DFT results

Compound, Symmetry, Method, Result
LiO6Pb2Sc, No. 146, MACE-MPA-0 (machine-learned potential), conventional cell volume (hexagonal axes) 394.1 Å³; number of atoms in the cell 30
Ba2N, No. 166, vdW-DF-cx, conventional cell volume (hexagonal axes) 299.2 Å³; number of atoms in the cell 9; volume per atom 33.24 Å³
I3LiSn, No. 36, hybrid DFT (HSE06), conventional cell volume 840.0 Å³; number of atoms in the cell 20; volume per atom 42.00 Å³
CuAu2AsSe4, I-42m, DFT (PBEsol), conventional cell volume 379.0 Å³; number of formula units Z 2; volume per atom 23.69 Å³
AuLiTe, No. 216, PET-MAD-S 1.6 (machine-learned potential), conventional cell volume (12 atoms) 269.6 Å³; volume per atom 22.47 Å³
Mo6Al7, R-3m, r2SCAN+D3(BJ), "conventional cell volume (hexagonal axes, 39 atoms) 569.1 Å³"
BaNiPdP4, I-4m2, PET-OMat-S (machine-learned potential), conventional cell volume 265.8 Å³; number of formula units Z 2
Cr2Na2O7, No. 12, DFT (r2SCAN), conventional cell volume 322.0 Å³; number of formula units Z 2
Au2Ge2In2Mg3, No. 8, hybrid DFT (HSE06), conventional cell volume 381.7 Å³; number of formula units Z 2; volume per atom 21.20 Å³
Cu2PdSe, No. 63, DFT (r2SCAN), conventional cell volume (Z = 4) 247.8 Å³
CaCl6Mn, No. 148, DFT (LDA), "conventional cell volume (hexagonal axes, 24 atoms) 513.0 Å³"
LiThNSe, R-3m, optPBE-vdW, "conventional cell volume (hexagonal axes, Z = 6) 465.8 Å³"